First-principles data

## tantalum ruthenium boride (TaRuB) (P-62m)
r2SCAN meta-GGA results
net magnetic moment: 0.00 μB/formula unit

## double perovskite OsCuSr₂O₆
r2SCAN meta-GGA results
total magnetic moment: 1.0 μB per formula unit